With DFT-r2SCAN, we obtain for Br2CNTaTi (space group Pmm2, No. 25) a net moment m per formula unit of 0.00 Bohr magnetons.
With DFT-PBEsol, we obtain for CuO8P2Zn2 (space group P-1, No. 2) (remark: other calculations of this phase find no net moment) a net moment m per formula unit of 1.00 Bohr magnetons.
With DFT-r2SCAN, we obtain for Fe3La2Sn5 (space group P4/mnc, No. 128) (remark: the magnetic order is undecided) a net moment m per formula unit of 5.69 Bohr magnetons.
Calculations on Mg4Zr3 (space group R-3m, No. 166) with DFT-r2SCAN yield a net moment m per formula unit of 0.00 Bohr magnetons.
Calculations on (C6H4S4)(C6O2I4) (space group P-1) with r²SCAN+rVV10 yield a net moment m per formula unit of 0.00 Bohr magnetons.
With DFT-r2SCAN, we obtain for Hg8Mn4Ni8W (space group P4/m, No. 83) (remark: the magnetic order is undecided) a net moment m per formula unit of 16.33 Bohr magnetons.
Calculations on La2Mn2Ni (space group Cmce, No. 64) with DFT-PBE (remark: another spin order may be lower) yield a net moment m per formula unit of 5.31 Bohr magnetons.
Calculations on IrNi2Pt2 (space group R-3m, No. 166) with DFT-r2SCAN yield a net moment m per formula unit of 0.00 Bohr magnetons.
With DFT-r2SCAN, we obtain for B2 LaTl a net moment m per formula unit of 0.00 Bohr magnetons.
With DFT (LDA), we obtain for γ-Fe2SiO4 (space group Fd-3m) (remark: other calculations of this phase find no net moment) a net moment m per formula unit of 8.00 Bohr magnetons.
Calculations on CsCuMoSe4 (space group I-4, No. 82) with r²SCAN+rVV10 yield a net moment m per formula unit of 0.00 Bohr magnetons.
With vdW-DF3-opt2, we obtain for P2S6Sn (space group R3, No. 146) a net moment m per formula unit of 0.00 Bohr magnetons.